Ba3BiO6 (P21/c) by r²SCAN+rVV10 → density 6.57 g/cm³, E_compound − E_competing phases 76 meV per atom, cohesion energy 4.83 eV/atom, Fermi-level density of states 0.40 per eV per atom
Pt2CaGeSi (P4/nmm) by r2SCAN meta-GGA → calcium electric field gradient (V_zz) 0.77 ×10²¹ V/m², η of the EFG at Ca 0.00, magnitude of the Ca quadrupole coupling constant 0.758 MHz, frequency of the uppermost Ca NQR line 0.162 MHz, germanium electric field gradient (V_zz) -2.41 ×10²¹ V/m², η of the EFG at Ge 0.00
ZnS (P3m1) by r2SCAN meta-GGA (remark: signs depend on the cell's orientation) → ionic Pockels coefficient r33 -0.50 pm/V, ionic Pockels coefficient r13 0.28 pm/V, ionic Pockels coefficient r51 0.28 pm/V, ionic Pockels coefficient r22 0.00 pm/V
Bi6Rh7Y4 (Im-3m) by r2SCAN meta-GGA → CIELAB lightness 75, CIELAB red-green coordinate a* 2, yellowness (b*) 2, metric chroma C*_ab 3
Mn17Y2C3 (R3) by r2SCAN meta-GGA → computed E_g 0.0 eV
CdBaNaSb (F-43m) by PET-OMat-S+D3(BJ) (machine-learned potential) → E_f -0.5 eV/atom
C14H12ClCoN11 (P2_1) by r²SCAN+rVV10 → number of 3d electrons per cobalt atom in filled states 7.2, cobalt 3d band centre (filled states only, valence band top at zero) -1.81 eV, number of 2p electrons per carbon atom in filled states 2.5, carbon 2p band centre (filled states only, valence band top at zero) -5.97 eV, number of 2p electrons per nitrogen atom in filled states 3.6, nitrogen 2p band centre (filled states only, valence band top at zero) -5.57 eV
Ca3PdGa3 (C2/m) by r2SCAN meta-GGA → optical reflectivity R at 450 nm 55 %, optical reflectivity R at 550 nm 57 %, optical reflectivity R at 633 nm 61 %, optical reflectivity R at 650 nm 62 %